{"compound": "Mo3Re3BeSi2", "space_group": "P-62m", "method": "r2SCAN meta-GGA", "net spin moment [Bohr magnetons per atom]": 0.00}
{"compound": "ScGe2As3S", "space_group": "P3m1", "method": "r2SCAN+rVV10", "net spin moment [Bohr magnetons per atom]": 0.00}